Calculated properties

With HSE06, we obtain for sodium cobalt fluoride (Na<sub>2</sub>Co<sub>2</sub>F<sub>7</sub>) [C2/m, No. 12] a calculated band gap of 1.55 eV.
With r2SCAN, we obtain for a (110) slab of Fe-Ag compound FeAg [P4/mmm, No. 123] a work function of 4.27 eV.
Calculations on strontium lanthanum copper phosphide (SrLaCu<sub>2</sub>P<sub>2</sub>) [P-3m1, No. 164] with PBEsol yield a volume of 19.7 Å³/atom.
Calculations on Ta2B on ZnO(000-1) with r2SCAN yield an interface energy of -0.92 J/m².